| formula | space group | theory | result |
|---|---|---|---|
| cupric sulfide (CuS) | P42/mmc | PBE+U | unit cell volume 73.34 Å³; number of atoms in the cell 4 |
| Mo3WSe2Te6 | Pmm2 | rev-vdW-DF2 | unit cell volume 290.7 Å³; number of formula units Z 1; volume per atom 24.22 Å³ |
| Sb3TeSe6 | P21/m | r²SCAN+rVV10 | unit cell volume (Z = 2) 589.2 Å³ |
| La3SnS6 | Cm | r²SCAN+rVV10 | unit cell volume (40 atoms) 1064 Å³ |
| Ni7PdAl4 | Pm | r²SCAN+rVV10 | unit cell volume 138.7 Å³; number of atoms in the cell 12 |
| Tc2MnSi | Fm-3m | r2SCAN meta-GGA | unit cell volume 206.7 Å³; number of formula units Z 4 |
| Ca6PdBi2 | P-62m | DFT (PBEsol) | unit cell volume 271.4 Å³; number of atoms in the cell 9; volume per atom 30.15 Å³ |
| AgAuCuPSe4 | I-4 | r2SCAN meta-GGA | unit cell volume (16 atoms) 370.2 Å³; volume per atom 23.14 Å³ |
| In4As2NP | Cm | MACE-MPA-0 (machine-learned potential) | unit cell volume (16 atoms) 395.0 Å³; volume per atom 24.68 Å³ |
| LaAlGe | I41md | r2SCAN meta-GGA | unit cell volume (Z = 4) 282.8 Å³ |
| La2NpO6 | C2/m | r2SCAN meta-GGA | unit cell volume (Z = 2) 259.4 Å³; volume per atom 14.41 Å³ |
| indium tantalate (InTaO4) | C2/m | HSE06 hybrid DFT | unit cell volume 340.4 Å³; number of formula units Z 4 |
| ScPd6Sn2 | P-62m | HSE06 hybrid DFT | unit cell volume (Z = 1) 150.9 Å³; volume per atom 16.77 Å³ |
| Sc3InN4 | C2/m | PET-MAD-S 1.6 (machine-learned potential) | unit cell volume 372.0 Å³; number of formula units Z 4 |
| WMoSSe2Te | P3m1 | rev-vdW-DF2 | unit cell volume 251.8 Å³; number of formula units Z 2 |
| BaSrAlTaO6 | F-43m | PET-OMat-S (machine-learned potential) | unit cell volume (Z = 4) 504.8 Å³ |
| HfSnS4 | P2/m | r²SCAN+rVV10 | unit cell volume 137.5 Å³; number of atoms in the cell 6 |
| Hf2Al3NbC6 | C2 | DFT (PBE) | unit cell volume (Z = 2) 267.4 Å³ |
| ordered LaBr2I0.5Cl0.5 | Amm2 | DFT (PBEsol) | unit cell volume 516.0 Å³; number of atoms in the cell 16; volume per atom 32.25 Å³ |
| strontium nitride bromide (Sr2NBr) | R-3m | r2SCAN meta-GGA | unit cell volume (hexagonal axes) 294.4 Å³; number of formula units Z 3 |
| titanium diselenide (TiSe2) | R3m | r²SCAN+rVV10 | unit cell volume (hexagonal axes) 200.9 Å³; number of atoms in the cell 9 |
| Ti2PtNiSi2 | R3m | LAK | unit cell volume (hexagonal axes, 18 atoms) 286.5 Å³ |
| L12 AuCu3 | - | DFT (PBE) | unit cell volume 54.19 Å³; number of formula units Z 1; volume per atom 13.55 Å³ |
| Ga4AsSb2P | Pm | r2SCAN meta-GGA | unit cell volume 200.8 Å³; number of formula units Z 1 |
| InAl3P3Bi | P3m1 | r2SCAN meta-GGA | unit cell volume (Z = 1) 195.1 Å³ |
| NbWMo2 | Fm-3m | r2SCAN meta-GGA | unit cell volume (16 atoms) 258.8 Å³ |
| W4Ni3 | P6/mmm | MACE-MPA-0 (machine-learned potential) | unit cell volume 94.31 Å³; number of formula units Z 1 |
| Bi2PbSnO6 | Pmm2 | DFT (PBEsol) | unit cell volume (Z = 1) 167.0 Å³ |
| Rb2Ni9In11 | R-3m | r²SCAN+rVV10 | unit cell volume (hexagonal axes) 1353 Å³; number of formula units Z 3 |
| Sc2NiAl | Pmm2 | HSE06 hybrid DFT | unit cell volume (Z = 1) 71.60 Å³ |
| NiAu2Sb6 | P-31m | DFT (PBEsol) | unit cell volume 217.6 Å³; number of atoms in the cell 9 |
| ordered Hg0.2Zn0.8S0.6Se0.4 | R3m | DFT (PBE) | unit cell volume (hexagonal axes, 30 atoms) 697.7 Å³ |